Computed values

Calculations on K2SCl4 (space group I4/mmm) with r²SCAN+rVV10 yield an ab-plane effective electron mass of 0.57 m₀ and an electron m* (∥ c) of 24 m₀.
With r²SCAN, we obtain for Pd3PtTe4 (space group C2/m) a B0 of 109 GPa.
With LDA, we obtain for InBiF6 (space group R-3) (remark: without LO-TO splitting) a highest optical phonon frequency at Γ of 540 cm^-1.
With r²SCAN+rVV10, we obtain for Na3Nd2DyTe6 (space group C2/m) an energy separation between the two highest valence bands of 0.00 eV.
Calculations on Sn3Ga3La2 (space group Pmmm) with r²SCAN yield a width of the hyperbolic region of 0.00 eV and an average interband ε₂ between 800 and 2500 nm of 51.
With r²SCAN, we obtain for Pt4PdLa2As3 (space group P-4m2) a CIELAB lightness of 74, a redness (a*) of 0.00, a CIELAB yellow-blue coordinate b* of 4 and a C* value in CIELAB color space of 4.
With PBEsol, we obtain for Al9MoNb2 (space group Fmmm) a formation energy of -0.38 eV atom⁻¹.
With r²SCAN+rVV10, we obtain for ordered SnSe0.25S0.75 (space group Pmn21) an E_hull of 65 meV per atom, a cohesion energy of 3.67 eV atom⁻¹, a theoretical density of 5.04 g/cm^3 and an E_form (SOC) of -0.436 eV atom⁻¹.
Calculations on SnPd9Sb2 (space group P4/mmm) with r²SCAN yield a Fermi-level density of states g(EF) in the presence of SOC of 0.55 per eV per atom.
With r²SCAN+U, we obtain for NiBaF4 (space group Cmc21) a theoretical density of 5.16 g/cm^3 and an energy relative to competing phases of 2 meV per atom.
Calculations on In5Pd6Sc (space group Cmmm) with r²SCAN yield an interband part of Im ε(ω) at a photon energy of 3 eV of 9.2 and an interband part of Im ε(ω) at a photon energy of 5 eV of 7.6.
With r²SCAN, we obtain for NbHf5N6 (space group C2/m) a mean atoms-in-molecules (AIM) charge on Hf of 2.10 e, a mean atoms-in-molecules (AIM) charge on Nb of 1.38 e and a mean atoms-in-molecules (AIM) charge on N of -1.98 e.
With r²SCAN, we obtain for anatase TiO2 an ab-plane effective electron mass of 0.46 m₀ and an electron m* (∥ c) of 4.3 m₀. Experimentally, it has an electron mass of 1 m_e (anatase, smallest effective mass, slightly oxygen-deficient).
With r²SCAN+U, we obtain for CrCsP2O7 (space group P21/c) a calculated smallest direct gap of 3.36 eV.
Calculations on pyrite-type NiSe2 (space group Pa-3) with optB88-vdW yield a formation energy of -0.26 eV atom⁻¹. Measurements on it find a formation enthalpy of -108.78 kJ/mol.
With r²SCAN+rVV10, we obtain for LiTeO2Cl (space group P21/m) an average QTAIM atomic volume of Li of 3.4 Å3, an average QTAIM atomic volume of Te of 17.6 Å3, an average QTAIM atomic volume of Cl of 33.7 Å3 and an average QTAIM atomic volume of O of 15.1 Å3.